First-principles data

InGaZnO4 (P2/m), Hf on In's site next to a vacancy of In, an ordered alloy by DFT (r2SCAN) (remark: Hf_In–v_In can rearrange into a lower defect) => metastable (1-/0) charge transition level above the VBM 0.06 eV